Simulation summary

substitutional In on the Ge or Si site at the SiO2/Si0.75Ge0.25(001) heterointerface, impurity sheet density 1.66×10¹⁴ cm⁻²; HSE06 (remark: includes band bending; an idealized interface; this method failed its lab check); electron potential energy step due to the dopant, SiO2 side minus Si0.75Ge0.25 side: 0.22 eV
In occupying the Si site at the SiO2/Si(111) boundary, abrupt model, impurity sheet density 0.49×10¹⁴ cm⁻²; r2SCAN (remark: includes band bending; an idealized interface; this method failed its lab check); ΔV_dopant (electron energy, SiO2 − Si): 0.05 eV